Simulation summary

Task: estimate the r2SCAN+rVV10 result for Ba2MnZrSe5 (Cmc21, no. 36).
Answer: elastic modulus c11 89.7 GPa, elastic modulus c12 26.9 GPa, elastic modulus c13 33.6 GPa, elastic modulus c22 56.9 GPa, elastic modulus c23 31.2 GPa and elastic modulus c33 61.5 GPa

Q: What does r²SCAN give for a disordered solid solution of Hf0.875V0.125O2 (P21/c, no. 14)?
A: The heat of mixing is 23.3 meV/atom, the solid-solution interaction parameter W is 0.639 eV per shared site, the net spin moment m_s is 0.04 μB per atom, the ρ is 9.54 g/cm^3 and the volume in excess of the Vegard's law prediction is 0.7 %.

Task: estimate the r²SCAN result for neutral Y_i in Y4Ag (I4/m, no. 87) (25-atom cell).
Answer: DOS near E_F (about ±0.4 eV) 1.244 states/eV per atom

Q: What does r²SCAN give for the Fe 2p core level of Ca3Fe3N5 (P-1) (reference: LaFePO, in space group 129)?
A: The initial-state contribution to the core-level shift is 1.04 eV.